Computed values

We ran r2SCAN meta-GGA on AmB4O7 in Pmn21 and found that its conventional cell volume (24 atoms) is 203.5 Å³.
When cubic MnNi4Ge3 in Im-3m, No. 229 is calculated with DFT (PBEsol) (remark: not the ground state), the conventional cell volume (16 atoms) is 192.3 Å³ and the volume per atom is 12.02 Å³.
We ran r2SCAN+rVV10 on orthorhombic Bi2Tl2Y5 in Cmce, No. 64 and found that its conventional cell volume (36 atoms) is 1050 Å³ and its volume per atom is 29.17 Å³.
When trigonal PbSiGe2 in P3m1, No. 156 is calculated with DFT (PBEsol), the conventional cell volume is 104.2 Å³, the number of formula units Z is 1 and the volume per atom is 26.06 Å³.
When Na2Ag2MgTe3 in P63mc is calculated with DFT (PBE), the conventional cell volume is 455.2 Å³, the number of formula units Z is 2 and the volume per atom is 28.45 Å³.
When Sc6Ni2Pd5Al16 in I4/mmm is calculated with r2SCAN meta-GGA, the conventional cell volume is 931.5 Å³ and the number of atoms in the cell is 58.
We ran RPBE on pyrite-type osmium diselenide and found that its conventional cell volume is 220.7 Å³ and its number of formula units Z is 4.
We ran DFT (PBE) on PtBi2 in P31m and found that its conventional cell volume is 243.9 Å³ and its number of formula units Z is 3.
When orthorhombic AlKSTe in Pmm2, No. 25 is calculated with r2SCAN meta-GGA, the conventional cell volume (4 atoms) is 128.6 Å³.
We ran r2SCAN meta-GGA on cubic Os2PaYb in Fm-3m, No. 225 and found that its conventional cell volume (16 atoms) is 312.0 Å³ and its volume per atom is 19.50 Å³.
We ran r2SCAN meta-GGA on tetragonal VZr2ScN4 in I4/mmm, No. 139 and found that its conventional cell volume (Z = 2) is 181.0 Å³.
We ran SG4 on Rb3TcO4 in I-42m and found that its conventional cell volume (16 atoms) is 338.3 Å³.
When monoclinic InGa3O6 in Cm, No. 8 is calculated with GFN1-xTB (tight binding), the conventional cell volume is 237.1 Å³ and the number of atoms in the cell is 20.
When rhombohedral PbAg2SrCl6 in R-3, No. 148 is calculated with DFT (PBEsol), the conventional cell volume (hexagonal axes) is 846.2 Å³ and the number of atoms in the cell is 30.
When FeB-type hafnium monosilicide is calculated with optPBE-vdW, the conventional cell volume is 138.6 Å³, the number of atoms in the cell is 8 and the volume per atom is 17.33 Å³.
We ran r2SCAN meta-GGA on trigonal B3As2N in P3m1, No. 156 and found that its conventional cell volume (Z = 1) is 67.25 Å³.